Formula & Symmetry & Case & Functional & Mean density of states in a window of roughly ±0.2 eV centred on E$_F$ [states/eV per atom] \\
\hline
Ag2Cu3Al & - & (001) film, about 13 Å thick (on the ordered crystal's own axes), with Ni for the outermost Ag & PBEsol & 0.466 \\
monoclinic Mo$_2$WNb$_3$ & Cm & (010) slab, 6.4 Å film & r2SCAN & 1.044 \\